Calculated properties

DFT-PBEsol predicts that Nb (space group Cccm) has a unit cell volume (12 atoms) of 215.4 Å³.

DFT-r2SCAN predicts that Be<sub>4</sub>Se<sub>7</sub>Te (space group F-43m) has a unit-cell volume of 1151 Å³ and a number of formula units Z of 4.